Simulation summary

zinc blende copper monoiodide by PBEsol, with HSE06's band energies => ambipolar mobility 182 cm²/(V s)